Simulation summary

BaAu2O4(112) grown on CdTe(110) | r2SCAN+rVV10 | shortest interatomic distance across the interface 2.16 angstrom | dipole potential step across the interface -0.248 eV
B20 RuSi, n-type carriers | HSE06 + spin-orbit coupling | Seebeck coefficient S at T = 900 K and doping concentration 1e+18 cm⁻³ 0 uV/K | Seebeck coefficient S at T = 900 K and doping concentration 1e+19 cm⁻³ -81 uV/K | Seebeck coefficient S at T = 900 K and doping concentration 1e+20 cm⁻³ -388 uV/K | Seebeck coefficient S at T = 900 K and doping concentration 1e+21 cm⁻³ -259 uV/K
Rb2GeS3 [C2/m], (11-1) surface, ending in Rb over S, from the bulk band edges | HSE06 | surface ionisation energy 5.24 eV
Rb2NiMnSe4 [Fddd] | r2SCAN+rVV10 | electronic DOS at the Fermi energy 0.37 per eV per atom